r2SCAN+rVV10 with HSE06 band edges predicts that a missing Sb atom in rhombohedral Ga4AlSb5 [R3m] (Wyckoff site 3a, (x, y, z) = (0, 0, 0.25), atomic chemical potentials minimizing the defect formation energy) (remark: further charges may be stable) has a defect formation energy ΔH_D,q (q = +2, E_F = E_V) of 3.19 eV, a defect formation energy ΔH_D,q (q = +1, E_F = E_V) of 2.59 eV, a defect formation energy ΔH_D,q (q = -1, E_F = E_V) of 3.10 eV, a defect formation energy ΔH_D,q (q = -2, E_F = E_V) of 3.46 eV and a defect formation energy ΔH_D,q (q = -3, E_F = E_V) of 3.76 eV.
r2SCAN+rVV10 with HSE06 band edges gives Sc-site Al in rhombohedral scandium triiodide (ScI3) [R-3] (at the allowed chemical potentials that minimize its formation energy) a defect formation energy ΔH_D,q (q = +1, E_F = E_V) of 0.30 eV, a defect formation energy ΔH_D,q (q = 0, E_F = E_V) of 0.47 eV, a defect formation energy ΔH_D,q (q = -1, E_F = E_V) of 3.14 eV and a defect formation energy ΔH_D,q (q = -2, E_F = E_V) of 7.05 eV.
r2SCAN with HSE06 band edges predicts that Ba-site K in monoclinic BaY4Si5O17 [P21/m] (at the allowed chemical potentials that minimize its formation energy) (remark: further charges may be stable) has a defect formation energy ΔH_D,q (q = 0, E_F = E_V) of 1.10 eV and a defect formation energy ΔH_D,q (q = -1, E_F = E_V) of 2.68 eV.
r2SCAN+rVV10 with HSE06 band edges gives O-site F in triclinic tin(IV) iodate (Sn(IO3)4) [P-1] (2i site, fractional coordinates 0.27, 0.14, 0.55, in equilibrium with the competing phases the host would decompose into) a defect formation energy ΔH_D,q (q = +1, E_F = E_V) of -1.34 eV, a defect formation energy ΔH_D,q (q = 0, E_F = E_V) of 1.63 eV and a defect formation energy ΔH_D,q (q = -1, E_F = E_V) of 3.85 eV.
r2SCAN with HSE06 band edges gives B-site Be in cristobalite-type boron phosphate (at the allowed chemical potentials that minimize its formation energy) (remark: further charges may be stable) a defect formation energy ΔH_D,q (q = 0, E_F = E_V) of 1.51 eV and a defect formation energy ΔH_D,q (q = -1, E_F = E_V) of 4.01 eV.
r2SCAN with HSE06 band edges gives O-site N in orthorhombic SbO(AsO4) [P212121] (Wyckoff site 4a, (x, y, z) = (0.19, 0.02, 0.81), atomic chemical potentials minimizing the defect formation energy) (remark: further charges may be stable) a defect formation energy ΔH_D,q (q = 0, E_F = E_V) of 4.01 eV and a defect formation energy ΔH_D,q (q = -1, E_F = E_V) of 6.72 eV.
r2SCAN+rVV10 with HSE06 band edges predicts that O-site N in orthorhombic tungsten(VI) dichloride dioxide (WO2Cl2) [Pmc21] (2a site at x = 0, y = 0.49, z = 0.48, in equilibrium with the competing phases the host would decompose into) has a defect formation energy ΔH_D,q (q = +1, E_F = E_V) of 1.57 eV, a defect formation energy ΔH_D,q (q = 0, E_F = E_V) of 3.03 eV and a defect formation energy ΔH_D,q (q = -1, E_F = E_V) of 4.57 eV.
r2SCAN+rVV10 with HSE06 band edges predicts that Sb-site Tm in monoclinic CsSbPo2 [P21/c] (at the allowed chemical potentials that minimize its formation energy) has a defect formation energy ΔH_D,q (q = +2, E_F = E_V) of 0.96 eV, a defect formation energy ΔH_D,q (q = 0, E_F = E_V) of 0.81 eV, a defect formation energy ΔH_D,q (q = -1, E_F = E_V) of 1.60 eV and a defect formation energy ΔH_D,q (q = -2, E_F = E_V) of 2.53 eV.
r2SCAN with HSE06 band edges predicts that N-site S in orthorhombic Hf3O3N2 [Cmcm] (at the allowed chemical potentials that minimize its formation energy) has a defect formation energy ΔH_D,q (q = 0, E_F = E_V) of 3.33 eV, a defect formation energy ΔH_D,q (q = -1, E_F = E_V) of 6.53 eV, a defect formation energy ΔH_D,q (q = -2, E_F = E_V) of 10.66 eV and a defect formation energy ΔH_D,q (q = -3, E_F = E_V) of 15.07 eV.
r2SCAN with HSE06 band edges predicts that Ag-site Cr in triclinic Ag10Si3S11 [P-1] (Wyckoff 2i, x = 0.01, y = 0.27, z = 0.31, growth conditions giving the defect its lowest formation energy) has a defect formation energy ΔH_D,q (q = +2, E_F = E_V) of 0.25 eV, a defect formation energy ΔH_D,q (q = +1, E_F = E_V) of 0.53 eV and a defect formation energy ΔH_D,q (q = 0, E_F = E_V) of 1.78 eV.
r2SCAN with HSE06 band edges predicts that a Si antisite on the S site in orthorhombic SrAg2SiS4 [I222] (at the allowed chemical potentials that minimize its formation energy) has a defect formation energy ΔH_D,q (q = -2, E_F = E_V) of 5.27 eV.
r2SCAN with HSE06 band edges gives F on O's site in BaCa(CO3)2 [P21/m] (site 2e at 0.64 0.25 0.51, in the growth that favours it most) (remark: further charges may be stable) a defect formation energy ΔH_D,q (q = +1, E_F = E_V) of -0.93 eV, a defect formation energy ΔH_D,q (q = 0, E_F = E_V) of 2.48 eV and a defect formation energy ΔH_D,q (q = -1, E_F = E_V) of 5.89 eV.
r2SCAN with HSE06 band edges gives Se on S's site in Zn2SeS [P-4m2] (in the growth that favours it most) a defect formation energy ΔH_D,q (q = 0, E_F = E_V) of 0.02 eV.
r2SCAN with HSE06 band edges predicts that interstitial N in tetragonal BeCN2 [I-42d] (in equilibrium with the host's decomposition products) has a defect formation energy ΔH_D,q (q = +1, E_F = E_V) of 3.04 eV, a defect formation energy ΔH_D,q (q = 0, E_F = E_V) of 4.65 eV, a defect formation energy ΔH_D,q (q = -1, E_F = E_V) of 6.64 eV, a defect formation energy ΔH_D,q (q = -2, E_F = E_V) of 10.86 eV and a defect formation energy ΔH_D,q (q = -3, E_F = E_V) of 16.36 eV.
r2SCAN+rVV10 with HSE06 band edges gives a missing Na atom in orthorhombic Na2PbI4 [Cmmm] (at the allowed chemical potentials that minimize its formation energy) (remark: further charges may be stable) a defect formation energy ΔH_D,q (q = -1, E_F = E_V) of 2.17 eV.
r2SCAN with HSE06 band edges predicts that Zn-site Li in monoclinic ZnTi(BO3)2 [P21/c] (at the allowed chemical potentials that minimize its formation energy) (remark: further charges may be stable) has a defect formation energy ΔH_D,q (q = +1, E_F = E_V) of 2.11 eV, a defect formation energy ΔH_D,q (q = 0, E_F = E_V) of 1.65 eV and a defect formation energy ΔH_D,q (q = -1, E_F = E_V) of 2.65 eV.
r2SCAN with HSE06 band edges gives Co on Ga's site in In3GaO6 [Ia-3] (in the growth that favours it most) a defect formation energy ΔH_D,q (q = +2, E_F = E_V) of -1.06 eV, a defect formation energy ΔH_D,q (q = 0, E_F = E_V) of 0.55 eV and a defect formation energy ΔH_D,q (q = -1, E_F = E_V) of 3.11 eV.
r2SCAN with HSE06 band edges predicts that La-site Mg in ZrCuSiAs-type LaZnAsO [P4/nmm] (at the allowed chemical potentials that minimize its formation energy) has a defect formation energy ΔH_D,q (q = 0, E_F = E_V) of 1.70 eV and a defect formation energy ΔH_D,q (q = -1, E_F = E_V) of 1.71 eV.
r2SCAN with HSE06 band edges predicts that N-site O in tetragonal magnesium tin nitride (MgSnN2) [I-42d] (in equilibrium with the host's decomposition products) has a defect formation energy ΔH_D,q (q = 0, E_F = E_V) of 1.66 eV.
r2SCAN with HSE06 band edges predicts that Sb-site N in half-Heusler YNiSb (at the allowed chemical potentials that minimize its formation energy) has a defect formation energy ΔH_D,q (q = 0, E_F = E_V) of 4.67 eV.
r2SCAN with HSE06 band edges predicts that interstitial Mg in CaMgSi [Pnma] (in the growth that favours it most) (remark: further charges may be stable) has a defect formation energy ΔH_D,q (q = +2, E_F = E_V) of 2.41 eV, a defect formation energy ΔH_D,q (q = +1, E_F = E_V) of 2.65 eV and a defect formation energy ΔH_D,q (q = 0, E_F = E_V) of 2.93 eV.
r2SCAN with HSE06 band edges gives a missing Cu atom in tetragonal Cu2BeSiS4 [I-42m] (at the allowed chemical potentials that minimize its formation energy) a defect formation energy ΔH_D,q (q = 0, E_F = E_V) of 1.07 eV and a defect formation energy ΔH_D,q (q = -1, E_F = E_V) of 1.22 eV.
r2SCAN+rVV10 with HSE06 band edges gives O-site F in monoclinic Bi2WO4(TeO3)2 [C2/c] (8f (0.22, -0.0, 0.45), growth conditions giving the lowest defect formation energy) a defect formation energy ΔH_D,q (q = +1, E_F = E_V) of -1.74 eV, a defect formation energy ΔH_D,q (q = 0, E_F = E_V) of 1.33 eV and a defect formation energy ΔH_D,q (q = -1, E_F = E_V) of 3.72 eV.
r2SCAN with HSE06 band edges predicts that Y-site Zr in orthorhombic YBO2Se [Cmc21] (at the allowed chemical potentials that minimize its formation energy) has a defect formation energy ΔH_D,q (q = +1, E_F = E_V) of -0.80 eV, a defect formation energy ΔH_D,q (q = 0, E_F = E_V) of 1.35 eV and a defect formation energy ΔH_D,q (q = -1, E_F = E_V) of 4.28 eV.
r2SCAN with HSE06 band edges gives C on O's site in Mg3WO6 [R-3] (site 18f at 0.02 0.19 0.89, in the growth that favours it most) (remark: further charges may be stable) a defect formation energy ΔH_D,q (q = +4, E_F = E_V) of -7.00 eV, a defect formation energy ΔH_D,q (q = +3, E_F = E_V) of -3.96 eV, a defect formation energy ΔH_D,q (q = +2, E_F = E_V) of -1.14 eV, a defect formation energy ΔH_D,q (q = +1, E_F = E_V) of 1.74 eV, a defect formation energy ΔH_D,q (q = 0, E_F = E_V) of 5.12 eV and a defect formation energy ΔH_D,q (q = -1, E_F = E_V) of 8.63 eV.
r2SCAN with HSE06 band edges predicts that a Cl interstitial in ferroelectric lithium tantalate [R3c] (at the allowed chemical potentials that minimize its formation energy) has a defect formation energy ΔH_D,q (q = +5, E_F = E_V) of -2.80 eV, a defect formation energy ΔH_D,q (q = +2, E_F = E_V) of 0.92 eV, a defect formation energy ΔH_D,q (q = +1, E_F = E_V) of 3.02 eV, a defect formation energy ΔH_D,q (q = 0, E_F = E_V) of 5.93 eV and a defect formation energy ΔH_D,q (q = -1, E_F = E_V) of 8.20 eV.
r2SCAN+rVV10 with HSE06 band edges gives Se on In's site in InAsSe3 [C2/m] (in the growth that favours it most) a defect formation energy ΔH_D,q (q = +1, E_F = E_V) of 0.27 eV, a defect formation energy ΔH_D,q (q = 0, E_F = E_V) of 0.34 eV and a defect formation energy ΔH_D,q (q = -1, E_F = E_V) of 0.70 eV.
r2SCAN+rVV10 with HSE06 band edges gives a missing Pt atom in rhombohedral platinum(IV) sulfide (PtS2) [R-3m] (at the allowed chemical potentials that minimize its formation energy) a defect formation energy ΔH_D,q (q = -4, E_F = E_V) of 9.85 eV.
r2SCAN with HSE06 band edges predicts that a Cl interstitial in anatase titania [I41/amd] (at the allowed chemical potentials that minimize its formation energy) (remark: further charges may be stable) has a defect formation energy ΔH_D,q (q = +3, E_F = E_V) of -0.40 eV, a defect formation energy ΔH_D,q (q = +2, E_F = E_V) of 1.82 eV, a defect formation energy ΔH_D,q (q = +1, E_F = E_V) of 3.00 eV, a defect formation energy ΔH_D,q (q = 0, E_F = E_V) of 5.33 eV and a defect formation energy ΔH_D,q (q = -1, E_F = E_V) of 7.43 eV.
r2SCAN with HSE06 band edges gives In-site Sn in monoclinic double perovskite Sr2InNbO6 (at the allowed chemical potentials that minimize its formation energy) a defect formation energy ΔH_D,q (q = +1, E_F = E_V) of -3.46 eV, a defect formation energy ΔH_D,q (q = 0, E_F = E_V) of 1.01 eV and a defect formation energy ΔH_D,q (q = -1, E_F = E_V) of 5.74 eV.
r2SCAN with HSE06 band edges gives a missing Ga atom in cubic GaAl3P4 [P-43m] (at the allowed chemical potentials that minimize its formation energy) (remark: further charges may be stable) a defect formation energy ΔH_D,q (q = +3, E_F = E_V) of 1.43 eV, a defect formation energy ΔH_D,q (q = +2, E_F = E_V) of 2.18 eV, a defect formation energy ΔH_D,q (q = +1, E_F = E_V) of 2.78 eV, a defect formation energy ΔH_D,q (q = 0, E_F = E_V) of 3.93 eV, a defect formation energy ΔH_D,q (q = -1, E_F = E_V) of 4.79 eV and a defect formation energy ΔH_D,q (q = -2, E_F = E_V) of 6.14 eV.
r2SCAN with HSE06 band edges predicts that Al on Ge's site in wurtzite-stannite Cu2ZnGeS4 [Pmn21] (in the growth that favours it most) has a defect formation energy ΔH_D,q (q = 0, E_F = E_V) of 0.97 eV and a defect formation energy ΔH_D,q (q = -1, E_F = E_V) of 1.06 eV.